First-principles data

At the PBE level, ZnSiSb2 [P3m1, #156] shows a volume of the unit cell of 114.5 Å³ and a number of atoms in the cell of 4.
According to MS-B86bl, the Nb-Co-Cu compound NbCoCu4 [F-43m, #216] has a volume of the unit cell (Z = 4) of 293.4 Å³.
According to r2SCAN+U, rubidium copper palladium fluoride (Rb2Cu3PdF12) [R-3m, #166] has a volume of the unit cell (hexagonal axes) of 837.0 Å³, a number of formula units Z of 3 and a volume per atom of 15.50 Å³.
According to r2SCAN, niobium tungsten carbide (NbWC2) [Pmm2, #25] has a volume of the unit cell (Z = 3) of 132.1 Å³.
At the r2SCAN level, the Ce-Pt-Sn compound CePt2Sn2 [P4/nmm, #129] shows a conventional cell volume of 225.0 Å³, a number of atoms in the cell of 10 and a volume per atom of 22.50 Å³.
According to r2SCAN+D3(BJ), NdHI2 [P63/mmc] has a cell volume of 227.5 Å³ and a number of atoms in the cell of 8.
At the r2SCAN+rVV10 level, YZnSn [P63/mmc] shows a cell volume V (Z = 4) of 273.8 Å³.
According to PET-OMat-S (machine-learned potential), the Ru-In compound RuIn3 [P42/mnm, #136] has a conventional cell volume (16 atoms) of 369.7 Å³ and a volume per atom of 23.10 Å³.
According to r2SCAN+rVV10, sodium tin phosphide (NaSn2P2) [R-3m, #166] has a conventional cell volume (hexagonal axes, Z = 3) of 354.0 Å³.
According to PET-MAD-S 1.6 (machine-learned potential), potassium yttrium copper sulfide (KY2CuS4) [Cmcm, #63] has a unit-cell volume of 730.6 Å³, a number of atoms in the cell of 32 and a volume per atom of 22.83 Å³.
At the r2SCAN+D3(BJ) level, Te [P3121, #152] shows a unit-cell volume of 102.4 Å³ and a number of atoms in the cell of 3.
According to PBEsol, Ga7N2P3As2 [R3m] has a cell volume (hexagonal axes) of 765.7 Å³ and a number of formula units Z of 3.